Computed values

ZrPtO₄ (I4₁md, #109); B3PW91; calculated band gap E_g 3.01 eV
Ru3Co5 (Cmmm); PET-OMat-S (machine-learned potential); V/N 11.8 Å3/atom
Li2BaSrSb2 (P-3m1); PET-OMAD-S+D3(BJ) (machine-learned potential); heat of formation -1.01 eV per atom
wurtzite-derived Mg₂SbN₃(1 1 0) surface, 5.1 Å thick layer; HISS+SOC; conduction band minimum below the vacuum level 3.75 eV